According to r²SCAN, ScTi2B2N2 [P-6m2] has a unit-cell volume of 133.8 Å³, a number of atoms in the cell of 14 and a volume per atom of 9.560 Å³.

At the SCAN level, NaScS2 [P-3m1] shows a conventional cell volume of 81.14 Å³, a number of formula units Z of 1 and a volume per atom of 20.28 Å³.

At the r²SCAN+D3(BJ) level, TeSe2 [C2] shows a conventional cell volume of 173.1 Å³, a number of atoms in the cell of 6 and a volume per atom of 28.85 Å³.

According to r²SCAN, Y3Ru2Si3 [Cmcm] has a unit cell volume (Z = 4) of 617.0 Å³.

According to r²SCAN+D3(BJ), Mo2W3C5 [Amm2] has a unit cell volume of 205.9 Å³, a number of formula units Z of 2 and a volume per atom of 10.30 Å³.

At the r²SCAN level, Ba2Ta5Nb3O12 [Fmmm] shows a cell volume V of 1148 Å³, a number of formula units Z of 4 and a volume per atom of 13.05 Å³.

At the rigid-ion Morse (force field) level, magnesium metagermanate (MgGeO3) [Cm] shows a volume of the conventional unit cell of 217.6 Å³ and a number of formula units Z of 4.

According to r²SCAN, Sr2ZnAlIn2 [P1] has a cell volume V (6 atoms) of 161.5 Å³ and a volume per atom of 26.92 Å³.

According to SevenNet-0 (machine-learned potential), ZrSi5C3Ge3 [P3m1] has a cell volume of 196.2 Å³, a number of formula units Z of 1 and a volume per atom of 16.35 Å³.

At the r²SCAN level, U4Os7Ge6 [Im-3m] shows a conventional cell volume of 581.7 Å³ and a number of formula units Z of 2.

According to r²SCAN, lutetium monogermanide (LuGe) [Cmcm] has a cell volume V (Z = 4) of 167.6 Å³ and a volume per atom of 20.95 Å³.

According to PBE0, Pb8Ge7SiF48 [P-1] has a unit-cell volume (64 atoms) of 1047 Å³.

According to r²SCAN, iron monoboride (FeB) [Cmcm] has a cell volume of 64.40 Å³ and a number of formula units Z of 4.

At the GGA-PBEsol level, SnGeSe2 [P4/mmm] shows a cell volume of 95.96 Å³ and a number of formula units Z of 1.

At the GGA-PBEsol level, Li5RhO4 [C2/m] shows a cell volume (20 atoms) of 197.7 Å³.

According to r²SCAN, TbReCo [Imma] has a volume of the unit cell of 207.2 Å³ and a number of atoms in the cell of 12.

According to HSE, Ge2SiO6 [P42/mnm] has a unit cell volume (18 atoms) of 157.3 Å³ and a volume per atom of 8.740 Å³.

At the r²SCAN level, MgZnSiS4 [Imma] shows a unit-cell volume (Z = 4) of 512.2 Å³.

According to r²SCAN+rVV10, Y2MoO5(O2) [P-1] has a unit cell volume (20 atoms) of 237.4 Å³.

At the r²SCAN level, lutetium hydride oxide (LuHO) [F-43m] shows a volume of the conventional unit cell (12 atoms) of 136.0 Å³.

According to GGA-PBEsol, CuLuTe2 [R-3m] has a unit cell volume (hexagonal axes) of 295.0 Å³, a number of formula units Z of 3 and a volume per atom of 24.59 Å³.

At the r²SCAN+D3(BJ) level, HgMg3S2Se2 [P3m1] shows a volume of the unit cell of 199.8 Å³ and a number of atoms in the cell of 8.

According to r²SCAN, Ag2ZnSnS4 [I-42m] has a unit cell volume of 366.1 Å³ and a number of formula units Z of 2.

At the r²SCAN+rVV10 level, Ba2OBrF [P3m1] shows a volume of the conventional unit cell of 130.1 Å³ and a number of atoms in the cell of 5.